Crystal & Symmetry & Case & Theory & Enthalpy of dissolution per P atom [eV] & P solution enthalpy at saturation [eV] & V(cell with one P solute) − V(pristine cell) [Å^3] & Heat of solution at saturation minus that from the element [eV] \\
\hline
Co7NiSi16 & Fm-3m & dilute P solute & DFT (r2SCAN) & -0.22 & 0.23 & -1.1 & 0.45 \\